{"compound": "PSc6Se2Te3", "space_group": "C2/m, monoclinic", "method": "DFT (r2SCAN)", "conventional cell volume [Å³]": 542.9, "number of atoms in the cell": 24}
{"compound": "Tm3Mn9Sn3Si2 (thulium manganese tin silicide)", "space_group": "P-62m, hexagonal", "method": "DFT (PBE)", "unit-cell volume [Å³]": 282.2, "number of atoms in the cell": 17}
{"compound": "Al2AsIn2P3", "space_group": "Pm, monoclinic", "method": "DFT (PBEsol)", "cell volume [Å³]": 187.5, "number of formula units Z": 1}
{"compound": "perovskite CrLuO3", "method": "DFT (PBEsol)", "remark": "not the ground state", "unit cell volume (Z = 4) [Å³]": 209.0, "volume per atom [Å³]": 10.45}
{"compound": "MgBi2TiO6 (magnesium bismuth titanium oxide)", "space_group": "R-3, rhombohedral", "method": "DFT (PBEsol)", "cell volume V (hexagonal axes) [Å³]": 366.0, "number of formula units Z": 3}
{"compound": "SrLaIr2Ge4 (strontium lanthanum iridium germanide)", "space_group": "Amm2, orthorhombic", "method": "DFT (PBEsol)", "conventional cell volume [Å³]": 329.8, "number of formula units Z": 2, "volume per atom [Å³]": 20.62}
{"compound": "Mo-Ag compound Mo5Ag2", "space_group": "C2/m, monoclinic", "method": "DFT (r2SCAN)", "conventional cell volume (14 atoms) [Å³]": 225.4}
{"compound": "LiCu2Au8", "space_group": "C2/m", "method": "r2SCAN+rVV10", "unit cell volume (22 atoms) [Å³]": 349.4}
{"compound": "Rb2U3O10 (rubidium uranium oxide)", "space_group": "I4/mmm, tetragonal", "method": "r2SCAN+U", "unit-cell volume (Z = 2) [Å³]": 460.5}
{"compound": "Ge5Sn", "space_group": "P-3m1, trigonal", "method": "DFT (PBEsol)", "cell volume V [Å³]": 296.7, "number of atoms in the cell": 12}
{"compound": "Cu2GeLa6Se14Si", "space_group": "P3, trigonal", "method": "hybrid DFT (HSE06)", "volume of the conventional unit cell [Å³]": 615.9, "number of formula units Z": 1}
{"compound": "SrZnF4 (strontium zinc fluoride)", "space_group": "I41/a, tetragonal", "method": "DFT (r2SCAN)", "unit cell volume [Å³]": 344.9, "number of formula units Z": 4}